Simulation summary

| compound | space group | functional | result |
|---|---|---|---|
| Sr2ZrTiO6 | Fm-3m | r2SCAN meta-GGA | computed bandgap energy 2.91 eV |
| FeMnScC2 | I-4m2, no. 119 | r2SCAN meta-GGA | saturation magnetization 0.61 T; spin polarization at the Fermi level 1 % |
| SrIn2P2 | R-3m | r2SCAN+rVV10 | basal-plane hole effective mass 0.62 m0; c-axis hole effective mass 0.078 m0 |
| Ga3ZnAs4 | I-42m, no. 121 | r2SCAN meta-GGA | interband part of Im ε(ω) at a photon energy of 3 eV 6.6; interband part of Im ε(ω) at a photon energy of 5 eV 17 |